{"formula": "LuOF", "sg": "R-3m, rhombohedral", "xc": "HSE06+D3", "conventional cell volume (hexagonal axes) [Å³]": 242.8, "number of atoms in the cell": 18}
{"formula": "In3GaN2As2", "sg": "Cm, monoclinic", "xc": "PET-OMAD-S+D3(BJ) (machine-learned potential)", "conventional cell volume [Å³]": 307.4, "number of formula units Z": 2}
{"formula": "Cs3AgO", "sg": "P63/mmc, hexagonal", "xc": "r2SCAN", "conventional cell volume [Å³]": 406.2, "number of atoms in the cell": 10}
{"formula": "Ti3NbN", "sg": "C2/m, monoclinic", "xc": "r2SCAN", "conventional cell volume (20 atoms) [Å³]": 289.2}
{"formula": "Y2FeCoGe4", "sg": "C2", "xc": "PET-OMAD-S (machine-learned potential)", "conventional cell volume (48 atoms) [Å³]": 829.8}
{"formula": "InAl3", "sg": "C2/m", "xc": "HSE12s+SOC", "conventional cell volume [Å³]": 151.4, "number of formula units Z": 2}
{"formula": "Ba2MgAsSb", "sg": "Cmc21, orthorhombic", "xc": "HSE06", "conventional cell volume [Å³]": 706.6, "number of formula units Z": 4}
{"formula": "Ba2IrCuGa4", "sg": "Amm2, orthorhombic", "xc": "PET-MAD-S 1.6 (machine-learned potential)", "conventional cell volume (16 atoms) [Å³]": 368.7}